Calculated properties

When BaLuCuFeO5 (P4mm) is calculated with r2SCAN+U, the elastic constant C11 is 281 GPa, the elastic constant C12 is 167 GPa, the elastic constant C13 is 71.5 GPa, the elastic constant C33 is 103 GPa, the elastic constant C44 is 50.5 GPa and the elastic constant C66 is 130 GPa.
When Al2GaZr2 (Fdd2) is calculated with r2SCAN meta-GGA, the elastic constant C44 is 80.1 GPa, the elastic constant C55 is 82.7 GPa and the elastic constant C66 is 63.1 GPa.
When As2Pa (P4/nmm) is calculated with r2SCAN meta-GGA, the elastic constant C11 is 198 GPa, the elastic constant C12 is 88.2 GPa, the elastic constant C13 is 73.7 GPa, the elastic constant C33 is 176 GPa, the elastic constant C44 is 61.1 GPa and the elastic constant C66 is 84.4 GPa.
We ran r2SCAN+U on triclinic perovskite bismuth nickelate and found that its elastic constant C11 is 243 GPa, its elastic constant C12 is 98.5 GPa, its elastic constant C13 is 75.9 GPa, its elastic constant C22 is 232 GPa, its elastic constant C23 is 95.2 GPa and its elastic constant C33 is 178 GPa.